First-principles data

| Crystal | Space group | System | Theory | Result |
|---|---|---|---|---|
| Ra2SrAg3Sb3 | P6322, #182 | element: Sr | PBEsol, harmonic | ω_upper/ω_lower for the first phonon band gap (PBEsol, 1 if none) 1.16; E_ZPE from PBEsol phonons 16.1 meV per atom; S_vib (298 K, PBEsol) 443.7 J/(mol K); harmonic C_v(298 K) from PBEsol 220.5 J/(mol K); PBEsol strontium phonon band center 78 1/cm; one-dimensional root mean square displacement of strontium atoms at 298 K (PBEsol) 0.128 Å |
| L12 ScAl3 | Pm-3m | - | PBEsol, quasi-harmonic to first order, at constant pressure | isobaric heat capacity C_p at room temperature (PBEsol) 91.6 J/(mol K) |